According to Boltzmann equation in PBEsol, CuBeAuSiTe4 (I-4) (temperature: 300) has an average phonon thermal conductivity at room temperature from Boltzmann transport with the PBEsol functional of 2.44 W/(m·K), a smallest eigenvalue of κ_lat (PBEsol, phonon BTE, T = 300 K) of 1.94 W/(m·K), a κL,max/κL,min at room temperature from the PBEsol phonon BTE of 1.39, an average fractional linewidth Γ/ω at room temperature from the phonon BTE with PBEsol force constants of 1.89 % and a fraction of lattice thermal conductivity due to wave-like tunneling at room temperature from the Boltzmann transport equation with PBEsol of 2.44 %.
According to r2SCAN meta-GGA, Pd8InGa2 (#12) has a real dielectric function ε1(633 nm) of -7.2 and an imaginary relative permittivity (2nk) at 633 nm of 17.
According to r2SCAN+U, a (10-2)-oriented surface of angelellite (Fe4O3(AsO4)2) (#2) (O termination above O) has a half the trace of the surface stress tensor (tensile positive) of 2.4 N/m.
According to r2SCAN meta-GGA, the amorphous HfO2/Mg3Ca interface (remark: a learned potential made the glass; this method failed a lab check: effective work function on HfO₂) has an effective work function (EWF) of 3.269 eV.